We ran r2SCAN+rVV10 on CsNaSe (space group P4/nmm, tetragonal) and found that its isochoric specific heat at 298 K is 0.310 J/(g K). When TiO(IO3)2 (space group Cmc2_1, orthorhombic) is calculated with r2SCAN+rVV10, the isochoric specific heat at 298 K is 0.458 J/(g K). We ran r²SCAN on PtSi3P2 (space group P1, triclinic) and found that its isochoric specific heat at 298 K is 0.357 J/(g K). When HoSI (space group Pmmn, orthorhombic) is calculated with r2SCAN+rVV10, the isochoric specific heat at 298 K is 0.219 J/(g K). We ran r²SCAN on RbGeIO6 (space group P312, trigonal) and found that its isochoric specific heat at 298 K is 0.427 J/(g K). We ran r²SCAN on Li4UO5 (space group I4/m, tetragonal) and found that its isochoric specific heat at 298 K is 0.571 J/(g K). We ran r2SCAN+rVV10 on YAg3Te3 (space group R-3, rhombohedral) and found that its isochoric specific heat at 298 K is 0.215 J/(g K). When LaMnSbO6 (space group P312, trigonal) is calculated with r2SCAN+U, the isochoric specific heat at 298 K is 0.404 J/(g K).